Computed values

1. BaSr2Ca3 in P4/mmm: DFT-r2SCAN crystal density 2.34 g/cm³
2. Cu4BiO3 in P-1: r2SCAN+rVV10 crystal density 7.99 g/cm³, energy relative to competing phases 70 meV per atom, E_coh per atom 4.12 eV atom⁻¹
3. non-crystalline Se0.54Ge0.27Sb0.19: r2SCAN+rVV10 (remark: a learned potential made the glass) mass per unit volume 4.899 g/cm³, E 21.863 GPa, mean number of nearest neighbours 2.760, average bond distance 2.530 angstrom, per-atom formation energy -0.146 eV atom⁻¹
4. MgAgF3 in Pnma: r2SCAN+rVV10 crystal density 5.36 g/cm³, E_coh per atom 4.33 eV atom⁻¹
5. TiIn2F8 in C2/m: r2SCAN+U+rVV10 crystal density 4.26 g/cm³
6. silica in I-42d: DFT-r2SCAN crystal density 2.23 g/cm³, energy relative to competing phases 6 meV per atom, E_coh per atom 6.47 eV atom⁻¹ [experiment: SiO2 (phase not stated): cohesive energy = 6.43 eV per atom (heats of formation); SiO2 (α): density = 2.6 g/cm³]
7. MnFeAl in P4/nmm: DFT-r2SCAN crystal density 5.70 g/cm³, energy relative to competing phases 45 meV per atom, E_coh per atom 4.02 eV atom⁻¹, DOS at EF 0.51 per eV per atom
8. HgCu2Cl2Br2 in C2: DFT-r2SCAN crystal density 5.123 g/cm³, avg. NN distance rNN 2.378 angstrom, lattice parameter a 7.957 angstrom, unit-cell parameter b 10.73 angstrom, unit-cell edge length c 5.743 angstrom, cell angle beta (conventional cell) 132.4 degrees
9. amorphous Al54Ti46 oxide: r2SCAN+rVV10 (remark: a learned potential made the glass) mass per unit volume 3.551 g/cm³, E 140.502 GPa, mean cation coordination number 5.117, average bond distance 1.877 angstrom, per-atom formation energy -3.248 eV atom⁻¹
10. Fe3Co4Si2 in P-3m1: DFT-PBEsol crystal density 7.950 g/cm³, avg. NN distance rNN 2.372 angstrom, lattice parameter a 3.907 angstrom, unit-cell edge length c 7.260 angstrom, ⟨d⟩ from the Si site to its 8 NNs 2.390 angstrom
11. Bi8Sm in P-3m1: r2SCAN+rVV10 crystal density 9.86 g/cm³, energy relative to competing phases 184 meV per atom, DOS at EF 0.70 per eV per atom
12. Zr2N2Po in P6_3/mmc: DFT-HSE06 crystal density 8.11 g/cm³, energy relative to competing phases 66 meV per atom
13. GaRuNiZr in F-43m: DFT-r2SCAN crystal density 8.99 g/cm³
14. non-crystalline Ti0.38Zr0.33Nb0.29O2.15: r2SCAN+rVV10 (remark: a learned potential made the glass) mass per unit volume 4.689 g/cm³, E 116.708 GPa, mean cation coordination number 5.995, average bond distance 2.026 angstrom, per-atom formation energy -3.272 eV atom⁻¹
15. PbZnBa in P6_3/mmc: vdW-DF3-opt2 crystal density 6.99 g/cm³, energy relative to competing phases 16 meV per atom, DOS at EF 0.16 per eV per atom
16. SnGe8As in R-3m: r2SCAN+rVV10 crystal density 5.47 g/cm³, energy relative to competing phases 18 meV per atom, E_coh per atom 3.90 eV atom⁻¹, DOS at EF 0.12 per eV per atom
17. CrPt in C2/m: DFT-r2SCAN crystal density 13.89 g/cm³, energy relative to competing phases 229 meV per atom, E_coh per atom 4.83 eV atom⁻¹, DOS at EF 0.72 per eV per atom
18. CuPrRaS3 in Cmcm: r2SCAN+rVV10 crystal density 5.77 g/cm³, energy relative to competing phases -53 meV per atom
19. CdBeS2 in I-42d: r2SCAN+rVV10 crystal density 4.09 g/cm³, energy relative to competing phases 29 meV per atom, E_coh per atom 3.82 eV atom⁻¹
20. amorphous Al68Hf20Nb12 oxide: r2SCAN+rVV10 (remark: a learned potential made the glass) volumetric mass density 5.08 g/cm³
21. Pt2Ta2C in P-3m1: DFT-r2SCAN crystal density 17.44 g/cm³, energy relative to competing phases 200 meV per atom, E_coh per atom 7.54 eV atom⁻¹, DOS at EF 0.80 per eV per atom
22. ScLiSTe in Cc: DFT-r2SCAN crystal density 3.150 g/cm³, avg. NN distance rNN 2.544 angstrom, lattice parameter a 8.649 angstrom, unit-cell parameter b 8.648 angstrom, unit-cell edge length c 7.363 angstrom, cell angle beta (conventional cell) 125.9 degrees
23. Be2CsSbF8 in P-3: rev-vdW-DF2 crystal density 3.53 g/cm³, energy relative to competing phases 63 meV per atom
24. Pd2NiF9 in P321: r2SCAN+U crystal density 4.75 g/cm³